Simulation summary

Nb4V2C3S3 in C2/c by DFT (r2SCAN) -> net magnetic moment 0.00 μB per formula unit
V3ReS4Se4 in P-6m2 by r2SCAN+rVV10 (remark: another spin order may be lower) -> magnetic moment 3.26 μB/formula unit
L12 NiPt₃ in Pm3̄m, #221 by DFT (PBEsol) (remark: not the ground state; doubtful) -> magnetic moment 1.02 μB per formula unit
SrPt3Ge in P4/nmm by DFT (r2SCAN) -> total magnetic moment 0.00 μB per formula unit
Pd₄RhFe₄ in I4/mmm, #139 by DFT (PBEsol) -> total magnetic moment per formula unit 13.30 μB
Rb2SnTe4 in P21/c by HSEsol -> total magnetic moment 0.00 μB/formula unit
PtVTe₄ in P2/m, #10 by vdW-DF2 (remark: other calculations of this phase find no net moment) -> total magnetic moment per formula unit 1.53 μB
K₂CoVO₅H in Cc, #9 by r2SCAN+U -> net magnetic moment 0.00 μB per formula unit
AgKF₂ in I4₁/amd, #141 by hybrid DFT (HSE06) -> magnetic moment 0.00 μB/formula unit
Ba2LuNbO6 in I4/m by r2SCANh -> net magnetisation per formula unit 0.00 μB
Hf3V2N5 in Immm by LAK (remark: another spin order may be lower) -> total magnetic moment 4.89 μB per formula unit
PtCo2RuAl4 in I4/mmm by DFT (r2SCAN) -> magnetic moment 0.29 μB per formula unit